DFT results

compound & symmetry & method & unit cell volume (Z = 1) [Å³] \\
\hline
Rh4Cu2P3 & P-3m1 & r²SCAN & 123.7 \\